Computed values

| Compound | Space group | Functional | Remark | Result |
|---|---|---|---|---|
| ZrO$_{2}$ | Pca2$_{1}$, orthorhombic | rigid-ion Morse (force field) | - | volume of the unit cell 137.0 Å³; number of formula units Z 4; volume per atom 11.41 Å³ |
| ScGa$_{3}$O$_{6}$ | Cm, monoclinic | PBEsol | - | volume of the conventional unit cell (Z = 2) 211.8 Å³ |
| Lu$_{2}$S$_{2}$Se | Immm, orthorhombic | WC | - | cell volume V 248.6 Å³; number of formula units Z 2; volume per atom 24.86 Å³ |
| ScTa | P4/mmm, tetragonal | MACE-MPA-0 (machine-learned potential) | - | cell volume (Z = 1) 40.33 Å³ |
| Al$_{3}$P$_{2}$As | Imm2, orthorhombic | SevenNet-0 (machine-learned potential) | - | unit cell volume (Z = 2) 260.1 Å³ |
| C$_{8}$H$_{8}$K$_{2}$O$_{8}$Zn | C2/c, monoclinic | r2SCAN+rVV10 | - | unit cell volume 1185 Å³; number of formula units Z 4 |
| Na2PtH6 | Fm-3m | r2SCAN+rVV10 | - | unit-cell volume 374.4 Å³; number of atoms in the cell 36 |
| Sb$_{2}$S$_{3}$ | C2/m, monoclinic | PBE+D3(BJ) | - | unit cell volume (Z = 4) 476.6 Å³; volume per atom 23.83 Å³ |
| C$_{5}$H$_{13}$Cl$_{3}$N$_{2}$Mn | P2$_{1}$, monoclinic | SevenNet-0+D3(BJ) (machine-learned potential) | - | unit cell volume (Z = 2) 504.8 Å³ |
| B2 Mo$_{0.5}$W$_{0.5}$ | - | SCAN | - | unit cell volume 31.00 Å³; number of atoms in the cell 2 |
| SrCaIr$_{2}$O$_{6}$ | C2/m, monoclinic | PBEsol | doubtful | unit cell volume 463.6 Å³; number of atoms in the cell 40 |
| PbF$_{4}$ | I4/mmm, tetragonal | r2SCAN+rVV10 | - | cell volume V 141.2 Å³; number of formula units Z 2; volume per atom 14.12 Å³ |
| ThSe$_{2}$ | P-62m, hexagonal | rev-vdW-DF2 | - | unit-cell volume (9 atoms) 227.2 Å³ |
| rhombohedral Bi2Se3 | R-3m | MACE-MPA-0+D3(BJ) (machine-learned potential) | - | conventional cell volume (hexagonal axes, 15 atoms) 424.3 Å³; volume per atom 28.29 Å³ |
| antiperovskite Eu$_{3}$PbO | - | r²SCAN | - | unit-cell volume (5 atoms) 127.4 Å³ |
| LiAl(SO$_{4}$)$_{2}$ | C2/m, monoclinic | r²SCAN | - | volume of the unit cell 258.7 Å³; number of atoms in the cell 24 |
| AlN | - | rSCAN | - | volume of the conventional unit cell (Z = 2) 41.37 Å³ |
| SnBiF$_{5}$ | C2/c, monoclinic | r²SCAN | - | cell volume (Z = 4) 560.5 Å³ |
| Mg$_{2}$TiWN$_{4}$ | I-4m2, tetragonal | r²SCAN | - | unit-cell volume 154.1 Å³; number of formula units Z 2; volume per atom 9.630 Å³ |
| UAmO$_{4}$ | R-3m, rhombohedral | r2SCAN+U | - | volume of the conventional unit cell (hexagonal axes, Z = 3) 241.2 Å³ |
| VAl$_{2}$ | Cmmm, orthorhombic | HSE12s | - | unit cell volume 171.2 Å³; number of formula units Z 4 |
| H$_{4}$MnAs$_{3}$NS$_{6}$ | R3, rhombohedral | PET-OMat-S (machine-learned potential) | - | cell volume (hexagonal axes, 45 atoms) 837.4 Å³; volume per atom 18.61 Å³ |
| SnPt$_{2}$S$_{2}$Se$_{4}$ | P3m1, trigonal | rev-vdW-DF2 | - | cell volume 194.1 Å³; number of formula units Z 1 |
| ordered In$_{0.2}$Al$_{0.8}$P | R3m, rhombohedral | OFR2 | - | unit-cell volume (hexagonal axes) 639.8 Å³; number of atoms in the cell 30; volume per atom 21.33 Å³ |
| Ba2YNi4O8 | Cmmm | PBE | - | unit cell volume (Z = 2) 400.3 Å³; volume per atom 13.34 Å³ |
| YTiN$_{2}$ | R-3m, rhombohedral | optB88-vdW | - | unit cell volume (hexagonal axes) 142.4 Å³; number of formula units Z 3 |
| La$_{2}$AlGe$_{2}$ | C2/c, monoclinic | r²SCAN | - | unit cell volume 491.2 Å³; number of formula units Z 4 |
| α-cristobalite-like CO$_{2}$ | P4$_{1}$2$_{1}$2, tetragonal | PBE | - | unit cell volume (Z = 4) 93.59 Å³ |
| RbCu$_{3}$SSe | P3m1, trigonal | r²SCAN | - | unit-cell volume (6 atoms) 156.4 Å³; volume per atom 26.06 Å³ |
| Au$_{2}$SbSe | R-3m, rhombohedral | r²SCAN | - | cell volume (hexagonal axes) 260.8 Å³; number of atoms in the cell 12; volume per atom 21.73 Å³ |
| Ba2HfSe4 | I4/mmm | r²SCAN | - | cell volume 437.7 Å³; number of formula units Z 2 |
| SrCrGe$_{3}$O$_{9}$ | Cc, monoclinic | PBE+U | - | cell volume (Z = 4) 803.6 Å³ |